Simulation summary

r2SCAN, at 300 K with vibrations gives Ca2Rh3As3 in Immm, No. 71 a r2SCAN volume at 300 K including vibrational effects of 18.98 Å3/atom.
r2SCAN, at 300 K with vibrations predicts that Eu2Cu3Ag6In8 in R-3m, No. 166 has a r2SCAN volume at 300 K including vibrational effects of 20.79 Å3/atom.